Simulation summary

Within r²SCAN+U, Zn2MnTaO6 (space group P1) is found to have a magnetic moment of 0.0 μ_B/atom.
CrAu3 (space group Pm-3m) (lattice parameters set to CrIr3 values) was studied in r2SCAN, where its magnetic moment equals 1.2 μ_B/atom.
Within r2SCAN, FeCo4Ni5 (space group Cmmm) is found to have a magnetic moment of 1.4 μ_B/atom.
Within r2SCAN, La6FeGa2 (space group P-62m) is found to have a magnetic moment of 0.0 μ_B/atom.
La2FeIr4Sn3 (space group P-4m2) was studied in PBEsol, where its magnetic moment equals 0.3 μ_B/atom.
Within r²SCANh, MnV2O5 (space group Cmcm) is found to have a magnetic moment of 0.0 μ_B/atom.
LaCoIrGe2 (space group I-4m2) was studied in r2SCAN, where its magnetic moment equals 0.0 μ_B/atom.
a CsCl-type UAs(110) slab (14.6-Å-thick slab) was studied in r2SCAN, where its magnetic moment equals 1.5 μ_B/atom.
Rh2In5 (space group C2/m) was studied in rev-vdW-DF2, where its magnetic moment equals 0.0 μ_B/atom.
RbVI6 (space group C2/m) was studied in TM, where its magnetic moment equals 0.1 μ_B/atom.
Tl2WOCl5 (space group I4mm) was studied in r²SCAN+U+rVV10, where its magnetic moment equals 0.0 μ_B/atom.
Tb4RuTe (space group Pnma) was studied in r2SCAN (remark: 4f moments left out), where its magnetic moment equals 0.0 μ_B/atom.
columbite-type NiNb2O6 was studied in r²SCAN+D3, where its magnetic moment equals 0.2 μ_B/atom.
Within r2SCAN, YMnZn11 (space group C2/m) is found to have a magnetic moment of 0.0 μ_B/atom.
Within HSEsol, Na2LiCuTe2 (space group P-4m2) is found to have a magnetic moment of 0.0 μ_B/atom.
Within r²SCAN+rVV10, Cs2CaCuCl6 (space group I4/mmm) is found to have a magnetic moment of 0.0 μ_B/atom.
Within r2SCAN, LiAlTiO4 (space group Imma) is found to have a magnetic moment of 0.0 μ_B/atom.
Ti4ReN2 (space group I4/mmm) was studied in r2SCAN, where its magnetic moment equals 0.0 μ_B/atom.
Co3CuAl2 (space group P3m1) (under 3 GPa pressure) was studied in v2-sregTM, where its magnetic moment equals 0.7 μ_B/atom.
Mo9Ge (space group P4/n) was studied in r2SCAN, where its magnetic moment equals 0.0 μ_B/atom.
Within r2SCAN, Sr6IrIn2 (space group P21/c) is found to have a magnetic moment of 0.1 μ_B/atom.
Mg16MoAl12 (space group R3m) was studied in r2SCAN, where its magnetic moment equals 0.0 μ_B/atom.
Within r2SCAN, HfZr2Ir (space group I-42m) is found to have a magnetic moment of 0.1 μ_B/atom.
Within r2SCAN, K2BiNbO6 (space group Fm-3m) is found to have a magnetic moment of 0.0 μ_B/atom.